First-principles data

r²SCAN gives Y₃Si₅/AlAs(001) an interface energy of 0.03 J/m².
r²SCAN predicts that NiAs₂/ZnO(000-1) has an interface energy of 1.49 J/m².
r²SCAN gives Hf on InGaAs2(110) an interface energy of -0.85 J/m².
r²SCAN predicts that WSi₂/Si(110), with interfacial Pd has an interface energy of 1.30 J/m².
r²SCAN gives Y/GaAs(001) an interface energy of -3.67 J/m².
r²SCAN gives In on Ge(001) an interface energy of 0.46 J/m².
r²SCAN gives NiSi₂/CdZnTe₂(001) an interface energy of 0.95 J/m².
r²SCAN gives HfRu/CdTe(110) an interface energy of 1.07 J/m².
r²SCAN predicts that VSi₂/Si(111), with interfacial B has an interface energy of 1.88 J/m².
r²SCAN gives AuCu₃/SiGe(001) an interface energy of 0.71 J/m².
r²SCAN predicts that Pt₃Sn/Ge(110) has an interface energy of -0.01 J/m².
r²SCAN gives CuSe₂/4H-SiC(000-1) an interface energy of 1.06 J/m².